When cubic Nb3Co2Si (Fd-3m) is calculated with DFT-r2SCAN, the mean phonon frequency (Nb) is 156 cm-1, the mean phonon frequency (Co) is 217 cm-1 and the mean phonon frequency (Si) is 337 cm-1.
We ran r²SCAN shifted to the HSE06 gap with spin–orbit coupling on rhombohedral CsNa2BiBr6 (R3) and found that its refractive index at long wavelengths is 1.95, its electronic permittivity is 3.79, its refractive index at 589 nm is 2.06, its birefringence at long wavelengths is 0.001, its birefringence at 589 nm is 0.001 and its Abbe number is 9.6.